With optPBE-vdW, we obtain for cubic AlCoSb (No. 216) a unit cell volume (12 atoms) of 207.0 Å³.
With DFT-LDA, we obtain for gray arsenic (No. 166) a unit cell volume (hexagonal axes) of 122.9 Å³, a number of atoms in the cell of 6 and a volume per atom of 20.49 Å³.
With r²SCAN, we obtain for monoclinic Ti4CrS8 (No. 12) a unit cell volume of 469.3 Å³, a number of formula units Z of 2 and a volume per atom of 18.05 Å³.
With r²SCAN, we obtain for triclinic BaC3P3O9NH10 (No. 2) a unit cell volume (Z = 2) of 548.1 Å³.
Calculations on tetragonal CdSrO2 (No. 123) with GGA-PBEsol yield a unit cell volume (4 atoms) of 59.79 Å³.
With DFT-LDA, we obtain for monoclinic ordered PtGe0.5Si0.5 (No. 8) (remark: doubtful: it relaxed to a cell whose proportions differ from the given one's by over 8%) a unit cell volume of 131.0 Å³ and a number of atoms in the cell of 8.
With RPBE, we obtain for trigonal ZnCd2STe2 (No. 156) a unit cell volume of 193.4 Å³, a number of formula units Z of 1 and a volume per atom of 32.24 Å³.
With vdW-DF-cx, we obtain for rhombohedral ordered Mg0.5Cd0.5Sn0.5Ge0.5O3 (No. 146) a unit cell volume (hexagonal axes, 30 atoms) of 340.9 Å³ and a volume per atom of 11.36 Å³.